Computed values

Task: estimate the DFT-LDA result for monoclinic palladium nickel silicide PdNi₃Si₄ (Pm).
Answer: cell volume 98.46 Å³ and number of formula units Z 1

Task: estimate the r2SCAN+U result for hexagonal copper hafnium oxide CuHfO₃ (P6₃/mmc).
Answer: cell volume 111.0 Å³ and number of formula units Z 2

Q: What does r2SCAN meta-GGA give for tetragonal gadolinium cobalt osmium silicide GdCoOsSi₂ (I4̄m2)?
A: The cell volume is 158.6 Å³, the number of atoms in the cell is 10 and the volume per atom is 15.86 Å³.

Q: What does r2SCAN meta-GGA give for tetragonal V₅W₄Pd intermetallic (P4/mmm)?
A: The cell volume is 144.7 Å³ and the number of formula units Z is 1.

Q: What does HSE06 hybrid DFT give for tetragonal TaZn intermetallic (P4/nmm)?
A: The cell volume (4 atoms) is 67.86 Å³.

Q: What does r2SCAN+rVV10 give for tetragonal ruthenium iridium oxide RuIrO₄ (I4₁md)?
A: The cell volume (24 atoms) is 250.2 Å³ and the volume per atom is 10.42 Å³.

Task: estimate the DFT (PBEsol) result for monoclinic BaPbCdO₂Cl₂ (Cm).
Answer: cell volume (Z = 2) 313.2 Å³ and volume per atom 22.37 Å³

Task: estimate the DFT (PBEsol) result for hexagonal WSiC₂ (P6₃mc).
Answer: cell volume 92.38 Å³ and number of atoms in the cell 8

Q: What does SevenNet-l3i5 (machine-learned potential) give for tetragonal silver copper bismuth selenide AgCu₂BiSe₄ (I4̄2m)?
A: The cell volume is 410.1 Å³ and the number of atoms in the cell is 16.

Q: What does M06-SX give for ReO3-type CaHfF₆?
A: The cell volume (Z = 4) is 621.5 Å³ and the volume per atom is 19.42 Å³.

Q: What does DFT (PBEsol) give for Nb6Mo5Pt (Immm)?
A: The cell volume is 389.8 Å³, the number of formula units Z is 2 and the volume per atom is 16.24 Å³.

Q: What does DFT-LDA give for tetragonal cesium scandium fluoride CsScF₄ (I4̄m2)?
A: The cell volume is 219.0 Å³, the number of formula units Z is 2 and the volume per atom is 18.25 Å³.

Q: What does r2SCAN meta-GGA give for tetragonal Sc₂GeSe (I4₁/amd)?
A: The cell volume (16 atoms) is 332.2 Å³ and the volume per atom is 20.76 Å³.

Q: What does BLYP give for monoclinic RuIrGeSi (P2₁)?
A: The cell volume (8 atoms) is 128.2 Å³ and the volume per atom is 16.02 Å³.

Task: estimate the DFT (PBEsol) result for tetragonal Nb₄CO₂N (P4/mmm).
Answer: cell volume 179.2 Å³ and number of atoms in the cell 16

Q: What does SG4 give for orthorhombic barium magnesium oxide BaMg₂O₃ (Immm)?
A: The cell volume is 156.7 Å³ and the number of formula units Z is 2.

Q: What does r2SCAN meta-GGA give for BaZnGe (P63/mmc)?
A: The cell volume (Z = 2) is 165.8 Å³.

Q: What does r2SCAN meta-GGA give for rhombohedral ScFe₂Co₃ intermetallic (R3m)?
A: The cell volume (hexagonal axes, 18 atoms) is 231.5 Å³.

Q: What does DFT (PBE) give for BaTiO3 (Amm2)?
A: The cell volume (10 atoms) is 135.5 Å³.

Task: estimate the MACE-MPA-0 (machine-learned potential) result for inverse Heusler Mn2CoAl (F-43m).
Answer: cell volume 187.3 Å³ and number of atoms in the cell 16

Q: What does rVV10 give for orthorhombic Hf₂SSe₃ (Pmn2₁)?
A: The cell volume is 304.7 Å³ and the number of formula units Z is 2.

Q: What does r2SCAN+D3(BJ) give for tetragonal indium bismuthide (InBi) (P4/nmm)?
A: The cell volume (4 atoms) is 122.2 Å³.

Q: What does r2SCAN meta-GGA give for monoclinic scandium aluminate (ScAlO₃) (C2/m)?
A: The cell volume is 224.2 Å³ and the number of atoms in the cell is 20.

Task: estimate the r2SCAN meta-GGA result for trigonal Co₅Pd intermetallic (P3̄m1).
Answer: cell volume 69.76 Å³ and number of atoms in the cell 6